Calculated properties

* La3Sn4 in Cmcm: r²SCAN states at Fermi level with spin-orbit coupling 0.40 per eV per atom
* Zr3NiBi in No. 11: r²SCAN states at Fermi level with spin-orbit coupling 0.61 per eV per atom
* Ag3GeI2F6 in No. 12: r²SCAN states at Fermi level with spin-orbit coupling 0.47 per eV per atom
* ScPdCuAu in No. 216: r²SCAN states at Fermi level with spin-orbit coupling 0.45 per eV per atom
* Cu4Te2SeS in No. 121: r²SCAN states at Fermi level with spin-orbit coupling 0.63 per eV per atom
* Mg4RhPt2Au in No. 166: r²SCAN states at Fermi level with spin-orbit coupling 0.47 per eV per atom
* Pd5AuBi2 in Pmma: r²SCAN states at Fermi level with spin-orbit coupling 0.40 per eV per atom
* NiTe in No. 160: r²SCAN states at Fermi level with spin-orbit coupling 0.54 per eV per atom
* Sc3RhAl3Sn2 in No. 189: r²SCAN states at Fermi level with spin-orbit coupling 0.30 per eV per atom
* Hf6FeSb2 in No. 189: r²SCAN states at Fermi level with spin-orbit coupling 0.55 per eV per atom
* Sc6Fe2Au in Immm: r²SCAN states at Fermi level with spin-orbit coupling 0.76 per eV per atom
* ZrIr2Zn in No. 123: r²SCAN states at Fermi level with spin-orbit coupling 0.40 per eV per atom, cohesive energy with spin-orbit coupling 5.64 eV/atom
* VRh4Ir in No. 65: r²SCAN states at Fermi level with spin-orbit coupling 0.61 per eV per atom, cohesive energy with spin-orbit coupling 5.67 eV/atom
* GdYPt2Ga4 in No. 38: r²SCAN states at Fermi level with spin-orbit coupling 0.35 per eV per atom
* HfNb3Co8 in No. 160: r²SCAN states at Fermi level with spin-orbit coupling 0.70 per eV per atom, cohesive energy with spin-orbit coupling 5.29 eV/atom
* Ti2Fe2RuIrGa2 in No. 115: r²SCAN states at Fermi level with spin-orbit coupling 0.27 per eV per atom
* Mg3Pt3In2 in No. 193: r²SCAN states at Fermi level with spin-orbit coupling 0.37 per eV per atom
* ZnIn6Sn2 in C2/m: r²SCAN states at Fermi level with spin-orbit coupling 0.42 per eV per atom
* LuPtAs in No. 194: r²SCAN states at Fermi level with spin-orbit coupling 0.21 per eV per atom
* Ca2Au6Ge in Fm-3m: r²SCAN states at Fermi level with spin-orbit coupling 0.37 per eV per atom
* Pt4AgBi in No. 216: r²SCAN states at Fermi level with spin-orbit coupling 0.83 per eV per atom
* TaMnPd14 in No. 123: r²SCAN states at Fermi level with spin-orbit coupling 0.79 per eV per atom
* Yb2CuOsO6 in No. 12: r²SCAN+U states at Fermi level with spin-orbit coupling 1.17 per eV per atom
* VRhPt4 in No. 36: r²SCAN states at Fermi level with spin-orbit coupling 0.84 per eV per atom, cohesive energy with spin-orbit coupling 5.45 eV/atom